Calculated properties

r²SCAN predicts that Al5 Co2 Zr1 in I4/mmm, no. 139 has a reflectance (450 nm) of 44 %, a reflectance (550 nm) of 47 %, a reflectance (633 nm) of 48 % and a reflectance (650 nm) of 49 %.

r²SCAN gives NbPd3Pt4 in I4/mmm a reflectance (450 nm) of 59 %, a reflectance (550 nm) of 66 %, a reflectance (633 nm) of 67 % and a reflectance (650 nm) of 67 %.

r²SCAN gives Ca2 Ir1 Si1 in Amm2, no. 38 a reflectance (450 nm) of 50 %, a reflectance (550 nm) of 51 %, a reflectance (633 nm) of 57 % and a reflectance (650 nm) of 56 %.

r²SCAN predicts that Hf10Sn7 in P-31m has a reflectance (450 nm) of 45 %, a reflectance (550 nm) of 46 %, a reflectance (633 nm) of 49 % and a reflectance (650 nm) of 49 %.

r²SCAN predicts that As3 La2 Rh4 Zn1 in P-4m2, no. 115 has a reflectance (450 nm) of 49 %, a reflectance (550 nm) of 46 %, a reflectance (633 nm) of 50 % and a reflectance (650 nm) of 50 %.

r²SCAN predicts that Ba2 In1 O6 Zr1 in P4/mmm, no. 123 has a reflectance (450 nm) of 8 %, a reflectance (550 nm) of 5 %, a reflectance (633 nm) of 2 % and a reflectance (650 nm) of 1 %.

r²SCAN gives Ag3 Al2 Ba1 in Cmcm, no. 63 a reflectance (450 nm) of 51 %, a reflectance (550 nm) of 52 %, a reflectance (633 nm) of 58 % and a reflectance (650 nm) of 60 %.

r²SCAN gives Au2 Ru1 Sc3 in P4/mmm, no. 123 a reflectance (450 nm) of 37 %, a reflectance (550 nm) of 46 %, a reflectance (633 nm) of 48 % and a reflectance (650 nm) of 49 %.

r²SCAN predicts that BaNiSi in Pnma has a reflectance (450 nm) of 37 %, a reflectance (550 nm) of 43 %, a reflectance (633 nm) of 45 % and a reflectance (650 nm) of 46 %.

r²SCAN predicts that In1 Si3 Sr4 in Pmm2, no. 25 has a reflectance (450 nm) of 42 %, a reflectance (550 nm) of 41 %, a reflectance (633 nm) of 38 % and a reflectance (650 nm) of 37 %.

r²SCAN gives Ba2Pd6ZnP in R-3m a reflectance (450 nm) of 51 %, a reflectance (550 nm) of 50 %, a reflectance (633 nm) of 52 % and a reflectance (650 nm) of 53 %.

r²SCAN predicts that Sc5 Se6 Y1 in C2/m, no. 12 has a reflectance (450 nm) of 7 %, a reflectance (550 nm) of 41 %, a reflectance (633 nm) of 64 % and a reflectance (650 nm) of 67 %.

r²SCAN gives Pt12Cu3Ga in P4/mmm a reflectance (450 nm) of 64 %, a reflectance (550 nm) of 69 %, a reflectance (633 nm) of 72 % and a reflectance (650 nm) of 72 %.

r²SCAN predicts that As2 Cr1 Cu1 Sr1 in I-4m2, no. 119 has a reflectance (450 nm) of 36 %, a reflectance (550 nm) of 31 %, a reflectance (633 nm) of 32 % and a reflectance (650 nm) of 31 %.

r²SCAN predicts that Ir1 Rh1 Ti2 in Cmcm, no. 63 has a reflectance (450 nm) of 54 %, a reflectance (550 nm) of 52 %, a reflectance (633 nm) of 53 % and a reflectance (650 nm) of 54 %.

r²SCAN predicts that DyCoSi in Pnma has a reflectance (450 nm) of 45 %, a reflectance (550 nm) of 48 %, a reflectance (633 nm) of 45 % and a reflectance (650 nm) of 44 %.